Task: estimate the r2SCAN+U result for monoclinic MnHPO3 (P21/c).
Answer: mh* (16° from c*) 14 m₀

Q: What does r2SCAN meta-GGA give for monoclinic Ag2CuP2O7 (C2/c)?
A: The hole eff. mass (b direction) is 2.1 m₀, the mh* (19° from c*) is 2.4 m₀ and the hole band mass in a direction inclined at 19° to [100] is 3.3 m₀.

Task: estimate the r2SCAN+rVV10 result for triclinic C14H13N3 (P-1).
Answer: hole effective mass at 15° from the normal to the ac plane 4.9 m₀, mh* (23° from c*) 12 m₀ and hole band mass in a direction inclined at 19° to [100] 19 m₀

Task: estimate the r2SCAN+rVV10 result for TlMgTeI (P3m1).
Answer: hole eff. mass (ab plane) 1.2 m₀ and effective mass of holes in the c direction 0.29 m₀

Q: What does r2SCAN meta-GGA give for rhombohedral Ba2AlTeO6 (R-3m)?
A: The hole eff. mass (ab plane) is 1.6 m₀.

Q: What does r2SCAN+rVV10 give for CeY2I6 (C2/m)?
A: The hole eff. mass (b direction) is 4.5 m₀ and the effective mass of holes in the c direction is 38 m₀.

Q: What does r2SCAN meta-GGA give for CaPdF5 (Immm)?
A: The hole effective mass along the a axis is 0.15 m₀ and the hole eff. mass (b direction) is 3.3 m₀.

Q: What does r2SCAN meta-GGA give for orthorhombic HfSnO4 (Cmmm)?
A: The hole eff. mass (b direction) is 1.7 m₀, the hole effective mass along the a axis is 1.7 m₀ and the effective mass of holes in the c direction is 2.1 m₀.

Q: What does r2SCAN+rVV10 give for AcSCl (P21/c)?
A: The hole eff. mass (b direction) is 0.74 m₀ and the effective mass of holes in the c direction is 1.1 m₀.

Task: estimate the r2SCAN+U result for FeAlTiO5 (Cmc21).
Answer: hole eff. mass (b direction) 2.3 m₀, hole effective mass along the a axis 3.9 m₀ and effective mass of holes in the c direction 9.3 m₀

Q: What does r2SCAN+U+rVV10 give for monoclinic BiMnO2Cl (P21/m)?
A: The hole eff. mass (b direction) is 5.2 m₀ and the hole effective mass at 4° from the c axis is 6.8 m₀.

Q: What does r2SCAN meta-GGA give for orthorhombic Na2Cu(OH)4 (Pna21)?
A: The hole effective mass along the a axis is 2.9 m₀, the hole eff. mass (b direction) is 3.3 m₀ and the effective mass of holes in the c direction is 13 m₀.

Q: What does r2SCAN meta-GGA give for tetragonal SrPbMo2O8 (I-4m2)?
A: The hole eff. mass (ab plane) is 3.8 m₀ and the effective mass of holes in the c direction is 1.1 m₀.

Q: What does r2SCAN+rVV10 give for monoclinic Ba2PmPaS6 (P21/c)?
A: The hole band mass in a direction inclined at 14° to [100] is 3.4 m₀, the hole eff. mass (b direction) is 4.3 m₀ and the mh* (14° from c*) is 4.4 m₀.

Task: estimate the r2SCAN+rVV10 result for orthorhombic CsI3 (Pnma).
Answer: hole effective mass along the a axis 1.8 m₀, effective mass of holes in the c direction 4.1 m₀ and hole eff. mass (b direction) 5.8 m₀

Q: What does r2SCAN meta-GGA give for trigonal CsP3O8 (P-3)?
A: The hole eff. mass (ab plane) is 4.3 m₀ and the effective mass of holes in the c direction is 3.3 m₀.